Simulation summary

r2SCAN+rVV10 predicts that Br7Cd2Cs2Rb (I4/mmm, tetragonal) has a hull distance of 22 meV per atom, an E_coh of 2.84 eV per atom and a mass per unit volume of 4.44 g/cc.
r2SCAN+rVV10 gives Br2Cs2NpSe2 (I4/mmm, tetragonal) a hull distance of 76 meV per atom, an E_coh of 3.92 eV per atom, a mass per unit volume of 5.01 g/cc and a ΔEf with SOC of -1.798 eV per atom.
rev-vdW-DF2 predicts that AuC12F23 (P1) has a mass per unit volume of 2.57 g/cc and a decomposition energy (negative if stable) of 428 meV per atom.
HSE predicts that O4PdRh (P21/c, monoclinic) has a calculated minimum vertical gap between the valence and conduction bands of 0.74 eV.
HSE predicts that a randomly substituted solid solution of HfSSe (P-3m1, trigonal) has a calculated E_gap of 1.48 eV.
r²SCAN predicts that TiTaNbIr (F-43m) has an electron-phonon resistivity at 300 K of 18.2 μΩ·cm.
r2SCAN+rVV10 gives the (-121) surface of LiAgTe6 (P1) a surface energy per unit area of 0.33 J/m2.
AMSET without the carriers' screening of phonons (r2SCAN's bands fitted to HSE06's, with spin-orbit coupling) predicts that Bi2SrTe4 (R-3m, rhombohedral) has a μe (AMSET, 600 K) of 110 cm²/Vs, a maximum n-type power factor at 600 K (AMSET) of 3.6 μW/(cm K²), an AMSET-predicted Seebeck coefficient α at 600 K for 10¹⁹ cm⁻³ electron doping of -139 μV K⁻¹, a zT_max (n-type, 600 K, assumed κ_lat) of 0.17, an electron mobility μe at 600 K along the second-highest-mobility axis (AMSET) of 160 cm²/Vs and a 1/τ_POP (electrons, pure crystal, 600 K) of 100.6 per ps.
r²SCAN gives Cs6OPo2 (P-3m1, trigonal) a calculated E_gap of 1.85 eV.
r2SCAN+rVV10 gives a randomly substituted solid solution of Sb1.917Cr0.083S3 (Pnma, orthorhombic) an average magnitude of the local Cr spin moment (atomic spheres) of 2.74 Bohr magnetons.
r²SCAN gives Nb6SnSb (Pm-3) an ε1 at 633 nm of 2.5 and an imaginary part of the dielectric constant at a wavelength of 633 nm of 26.
r2SCAN+U gives CoO6Pb2Zn (R3, rhombohedral) a resistivity–mean free path product along the worst axis of 748 ×10⁻¹⁶ Ω m².
r²SCAN gives Hf3InTc2 (P4/mmm, tetragonal) an In 5p orbital occupancy per atom of 2.4 and an occupied In 5p band centre relative to EF of -2.95 eV.
r²SCAN predicts that Au6Cu2In (C2/m, monoclinic) has a C11 of 161 GPa, a C12 of 135 GPa, a C13 of 107 GPa, a C22 of 156 GPa, a C23 of 137 GPa and a C33 of 142 GPa.
r2SCAN+rVV10 gives AgBr6LiSn2 (R3, rhombohedral) an electron band mass of 1.10 m₀.
r²SCAN gives EuPdIn4 (Cmcm) a B0 of 61 GPa.
r2SCAN with spin–orbit coupling predicts that electrons in Ba2GeTe2Se2 (P21/m) (remark: The undoped crystal's own electrons and holes change the coefficient by 10 μV/K or more up to 10¹⁸ per cm³ at 900 K, and the second set's often at heavier doping and lower temperature too. Those values hang on the gap, and on giving electrons and holes the same relaxation time. r2SCAN usually makes a gap too narrow. HSE06 gives these bands a gap of 1.42 eV) has a maximum power factor divided by relaxation time at 300 K of 8.8 ×10¹⁰ W/(m K² s), a maximum power factor divided by relaxation time at 600 K of 17 ×10¹⁰ W/(m K² s) and a maximum power factor divided by relaxation time at 900 K of 25 ×10¹⁰ W/(m K² s).
r2SCAN+U gives Cr3Li2O8Ti (R-3m, rhombohedral) a mean atomic volume of 10.1 Å3/atom.
r2SCAN+rVV10 shifted to the HSE06 gap gives ordered Ba0.75Ca0.25S (Cmmm, orthorhombic) a refractive index along the a axis at 589 nm of 2.22, a refractive index for 589 nm light polarised parallel to the b-axis of 2.22 and a refractive index nc at 589 nm of 2.21.
r2SCAN+rVV10 predicts that C20H24CdCl2N4O10 (P-1, triclinic) has an energy offset between the first and second valence bands of 0.06 eV.
r²SCAN gives interstitial K diffusion in TeZn (+1 charge state) (remark: The lowest form's or the saddle's largest moves, in the smaller cell and then in HSE06, add up to over 0.8 Å, so HSE06's value is less sure) a 3D migration barrier of 1.11 eV.
PET-OMat-S (machine-learned potential) predicts that Ge4Lu3Sc (Cm, monoclinic) has a transverse elastic wave velocity in the polycrystal of 2.479 km/s and a Debye temperature from elastic constants of 296.8 K.
HSE06 with spin–orbit coupling gives BaIn (Cmcm, orthorhombic) a thermoelectric power of the undoped crystal parallel to the a axis at 300 K of 1 μV K⁻¹, a thermoelectric power of the undoped crystal parallel to the a axis at 600 K of -17 μV K⁻¹, a thermoelectric power of the undoped crystal parallel to the a axis at 900 K of -34 μV K⁻¹, an intrinsic Seebeck coefficient along the b axis at 300 K of 9 μV K⁻¹, an intrinsic Seebeck coefficient along the b axis at 600 K of 13 μV K⁻¹ and an intrinsic Seebeck coefficient along the b axis at 900 K of 13 μV K⁻¹.
r2SCAN+D4 predicts that cubic BaO3Sn (Pm-3m, cubic) has an enthalpy of formation of -2.52 eV per atom.
r²SCAN predicts that zircon-type O4ScV(100) surface has a surface energy per unit area of 0.60 J/m2.
HSE predicts that holes in NaHoSe2 (R-3m) has a thermopower S with 1e+18 carriers/cm³ at 600 K of 650 μV K⁻¹, a thermopower S with 1e+19 carriers/cm³ at 600 K of 453 μV K⁻¹, a thermopower S with 1e+20 carriers/cm³ at 600 K of 264 μV K⁻¹ and a thermopower S with 1e+21 carriers/cm³ at 600 K of 114 μV K⁻¹.
r2SCAN+U+rVV10 predicts that Cr2MoO8 (Cm, monoclinic) has a hull distance of 97 meV per atom and a mass per unit volume of 3.76 g/cc.
r²SCAN gives YSc4Al5 (P4/mmm) an unscreened Drude plasma frequency ħω_p of 3.32 eV, a minimum unscreened plasma energy over polarizations of 2.88 eV, an energy of the lowest plasmon mode of 14.33 eV, a −Re(ε)/Im(ε) at a wavelength of 633 nm of 0.05, a solar absorptance of an opaque sample of 43 % and a T_vis of a 10 nm film of 17 %.
HSE06+D3 gives chalcopyrite CuGaS2 a calculated minimum vertical gap between the valence and conduction bands of 2.34 eV. In the lab, CuGaS2 (I-42d) shows a band gap of 2.4 eV (chalcopyrite, 300 K).
r²SCAN predicts that Al2Au10Bi (Fmmm, orthorhombic) has a Bi 6p orbital occupancy per atom of 3.0 and an occupied Bi 6p band centre relative to EF of -3.50 eV.
SevenNet-0 (machine-learned potential) predicts that FeInRh2 (R-3m, rhombohedral) ((0001) in-plane biaxial strain of +2%) (remark: not the ground state) has a highest zone-center phonon frequency of the computed cell of 188.8 1/cm, an elastic strain energy of 7.887 meV per atom and an average in-plane stress (σxx + σyy)/2 (tensile > 0) of 4.154 GPa.
r²SCAN predicts that Ca2LaO6Ta (Pc, monoclinic) (at T = 300 K) has an a-axis phonon thermal conductivity κph of 1.8 W/m-K, a lattice thermal conductivity κl in the b direction of 1.6 W/m-K and a c-axis lattice thermal conductivity of 1.8 W/m-K.